Calculated properties

Formula & Symmetry & Method & m_n* parallel to the (001) plane [m_e] & c-axis electron effective mass [m_e] \\
\hline
Sr3O5H4 & P-3m1, No. 164 & r2SCAN+rVV10 & 0.47 & 0.52 \\